First-principles data

tetragonal VIrPtZn [P4mm] was studied in r2SCAN meta-GGA, where its absorption cross section per particle volume (C_abs/V) for a small sphere immersed in water, 400 to 700 nm equals 11 μm²/μm³ and its absorption cross section per particle volume (C_abs/V) for a small sphere immersed in water, 700 to 1350 nm equals 3.3 μm²/μm³.
Within r2SCAN meta-GGA, Ge-site As (As_{Ge}) (site 6 of 9) in trigonal Ge₉Si₇ [P3m1] (1 in every 27 substituted) is found to have a cell length a of 3.931 Å, a unit-cell edge length c of 25.74 Å, a ⟨dNN⟩ (dopant site, 4-fold coordination) of 2.456 Å and a ΔV_atom/V_atom of 0.197 %.
rhombohedral Cd₃Zn₄S₃Se₄ [R3m] was studied in r2SCAN meta-GGA (remark: doubtful), where its DOS near EF (about ±0.4 eV) equals 0.209 states/eV per atom.
WPd6Ag [P4/mmm] was studied in r2SCAN meta-GGA, where its lightness (L*) equals 86, its colour parameter a* equals 0.00, its b* coordinate in CIELAB colour space equals 2 and its chroma C* equals 2.
Within HSE12s, the (110) surface plane of tetragonal Ni₄Cu [I4/m] (7.8 Å thin film) is found to have a computed band gap Eg of 0.0 eV.
orthorhombic K₂LiSb [Cmcm] was studied in optPBE-vdW, where its lowest Γ-point phonon frequency excluding acoustic modes (imaginary reported as negative) equals 59.09 cm^-1.
Within r2SCAN meta-GGA, Sc2O2S [P63/mmc] (at 600 K) is found to have a cubic anharmonicity of the forces at classical thermal amplitudes as a percentage of the harmonic term of 20, a 4ph percentage of the scattering rate of heat-carrying modes of 9 and a tunnelling contribution as a percentage of thermal conductivity of 6.
SnIBr2 [C2/m] (-2% biaxial strain in the (001) plane) was studied in DFT-LDA, where its cell volume per atom equals 35 Å³/atom.